Simulation summary

V4NbB4 (I4/m), in the V4NbC4 lattice by PBEsol => min. optical phonon freq. at Γ (imag. as negative) 151.7 cm-1
V2MoFe (F-43m) by PBEsol => min. optical phonon freq. at Γ (imag. as negative) 220.6 cm-1
Ca2MgN6C6O6 (R-3) by MACE-MPA-0 (machine-learned potential) => min. optical phonon freq. at Γ (imag. as negative) 99.53 cm-1
ordered In1.25Ga0.25Al0.5O3 (P1), (100) plane strained biaxially by +2% by PBEsol => min. optical phonon freq. at Γ (imag. as negative) 101.8 cm-1, average high-frequency dielectric constant 4.487, long-wavelength refractive index n∞ averaged over polarisation directions 2.118
Al5P4As (I-4) by PBEsol => min. optical phonon freq. at Γ (imag. as negative) 134.1 cm-1, average high-frequency dielectric constant 8.548, direction-averaged lattice contribution to the thermal conductivity at room temperature 38.12 W/(m K), basal-plane (⊥ c) lattice thermal conductivity at room temperature 38.37 W/(m K), c-axis κ_lat at room temperature 37.61 W/(m K), κl,avg (300 K, no isotope scattering) 38.12 W/(m K)
tetra-auricupride (AuCu) by PET-OMAD-S (machine-learned potential) => min. optical phonon freq. at Γ (imag. as negative) 145.0 cm-1
SnBi4Se7 (P-3m1), on the lattice of SnBi4S7 by r2SCAN+rVV10 => min. optical phonon freq. at Γ (imag. as negative) 25.92 cm-1
D019 Fe3Sn by PBEsol => min. optical phonon freq. at Γ (imag. as negative) 108.6 cm-1
BeZn4S4Se (R3m) by PBEsol => min. optical phonon freq. at Γ (imag. as negative) 44.89 cm-1
tetragonal BaWO4 by PBEsol => min. optical phonon freq. at Γ (imag. as negative) 58.69 cm-1, average high-frequency dielectric constant 3.548, long-wavelength refractive index n∞ averaged over polarisation directions 1.884, birefringence Δn (ne − no) 0.003; vs measured: refractive index 1.84 (tetragonal, at 1064 nm)
TiRh2Zn (P4/mmm) by HSEsol => min. optical phonon freq. at Γ (imag. as negative) 146.3 cm-1
Ca2Pd4SiGeAs2 (Amm2) by PBEsol => min. optical phonon freq. at Γ (imag. as negative) 73.50 cm-1
CuZr2 (C2/m) by EAM (force field) => min. optical phonon freq. at Γ (imag. as negative) 64.59 cm-1
BaCuZnSn (R3m) by r2SCAN => min. optical phonon freq. at Γ (imag. as negative) 59.00 cm-1
Cs2GeCl2I2 (I4/mmm), in the Cs2SnCl2I2 lattice by PBEsol => min. optical phonon freq. at Γ (imag. as negative) -150.1 cm-1
HfThCl8 (I-4m2), (110) plane strained biaxially by +0.5% by PBEsol => min. optical phonon freq. at Γ (imag. as negative) 32.25 cm-1, average high-frequency dielectric constant 4.217, long-wavelength refractive index n∞ averaged over polarisation directions 2.054
LiBa4CuC2O10 (I-42m), +0.75% strain applied along the [100] axis by PBEsol => min. optical phonon freq. at Γ (imag. as negative) 56.59 cm-1
Hg6S5Se (C2/m) by HSE06 => min. optical phonon freq. at Γ (imag. as negative) -205.9 cm-1
Y2Fe2CGe2 (C2/m) by MACE-MPA-0 (machine-learned potential) => min. optical phonon freq. at Γ (imag. as negative) 101.2 cm-1
BaAu2SnS2Se2 (C2) by r2SCAN => min. optical phonon freq. at Γ (imag. as negative) 34.41 cm-1
In2Si2O7 (P21/c) by PBEsol => min. optical phonon freq. at Γ (imag. as negative) 68.40 cm-1, average high-frequency dielectric constant 3.544, long-wavelength refractive index n∞ averaged over polarisation directions 1.883
α-CaF2, [110], [001] shear strain component = +3.38% by vdW-DF3-opt1 => min. optical phonon freq. at Γ (imag. as negative) 246.1 cm-1
Rh2ZnGe (P4/mmm) by HSE12s => min. optical phonon freq. at Γ (imag. as negative) 91.15 cm-1
Ti6SeO5 (P-62m), (10-10) plane strained biaxially by +2% by CHGNet 0.3.0 (machine-learned potential) => min. optical phonon freq. at Γ (imag. as negative) 56.55 cm-1
Hg2Cd3S4Se (R3m), +1% biaxial strain in the (0001) plane by r2SCAN => min. optical phonon freq. at Γ (imag. as negative) 19.75 cm-1
ZrTiSi (I4/mmm), (001) plane strained biaxially by -1.2% by HSE06 => min. optical phonon freq. at Γ (imag. as negative) 150.1 cm-1
KCl2 (C2/m) by PET-OMAD-S (machine-learned potential) => min. optical phonon freq. at Γ (imag. as negative) 41.27 cm-1
Mn4CoPd (P4/mmm) by r2SCAN (remark: doubtful: it relaxed to a cell whose proportions differ from the given one's by over 8%) => min. optical phonon freq. at Γ (imag. as negative) 85.30 cm-1
L12 Fe3Ga (Pm-3m), (001) plane strained biaxially by -2% by vdW-DF2 => min. optical phonon freq. at Γ (imag. as negative) 153.9 cm-1
ScCoFeGe2 (I-4m2) by HSE06 => min. optical phonon freq. at Γ (imag. as negative) 135.2 cm-1
SnGeBi2S5 (R3m) by rVV10 => min. optical phonon freq. at Γ (imag. as negative) 25.99 cm-1
CaNi3ZnAl (P2/m), -1.5% uniaxial strain along [100], other dimensions held by PET-OMat-S (machine-learned potential) => min. optical phonon freq. at Γ (imag. as negative) 121.4 cm-1